Calculated properties

Q: What does r2SCAN+U give for cobalt carbonate (R-3c)?
A: The temperature derivative of thermal pressure in the a direction at 300 K is 3.4 MPa/K, the temperature derivative of thermal pressure in the b direction at 300 K is 3.4 MPa/K and the thermal pressure coefficient along the c axis at 300 K is 4.0 MPa/K.

Task: estimate the r2SCAN+U result for beta-MnO5Te2.
Answer: temperature derivative of thermal pressure in the a direction at 300 K 1.3 MPa/K, temperature derivative of thermal pressure in the b direction at 300 K 1.3 MPa/K and thermal pressure coefficient along the c axis at 300 K 1.8 MPa/K